- tantalum cobalt silicide (TaCoSi) (Pnma), holes: HSE06+SOC Seebeck coefficient at 900 K (doping 1e+18 per cm³) -1 μV/K, Seebeck coefficient at 900 K (doping 1e+19 per cm³) -1 μV/K, Seebeck coefficient at 900 K (doping 1e+20 per cm³) 1 μV/K, Seebeck coefficient at 900 K (doping 1e+21 per cm³) 14 μV/K
- Sr6CaZr(BO3)6 (R-3), electrons: HSE06+SOC (remark: The electrons are so heavy that they may hop rather than move in bands, which the calculation assumes) Seebeck coefficient at 900 K (doping 1e+18 per cm³) -802 μV/K, Seebeck coefficient at 900 K (doping 1e+19 per cm³) -603 μV/K, Seebeck coefficient at 900 K (doping 1e+20 per cm³) -404 μV/K, Seebeck coefficient at 900 K (doping 1e+21 per cm³) -203 μV/K
- potassium zinc phosphide (K4ZnP2) (R-3m), holes: HSE06+SOC Seebeck coefficient at 900 K (doping 1e+18 per cm³) 821 μV/K, Seebeck coefficient at 900 K (doping 1e+19 per cm³) 624 μV/K, Seebeck coefficient at 900 K (doping 1e+20 per cm³) 425 μV/K, Seebeck coefficient at 900 K (doping 1e+21 per cm³) 224 μV/K
- hafnium titanium oxide (Hf7TiO16) (P-1), holes: r2SCAN+SOC Seebeck coefficient at 900 K (doping 1e+18 per cm³) 774 μV/K, Seebeck coefficient at 900 K (doping 1e+19 per cm³) 575 μV/K, Seebeck coefficient at 900 K (doping 1e+20 per cm³) 377 μV/K, Seebeck coefficient at 900 K (doping 1e+21 per cm³) 178 μV/K